We ran PET-OMAD-S (machine-learned potential) on GaAl3P3As [Pmm2] and found that its incompressibility is 78 GPa.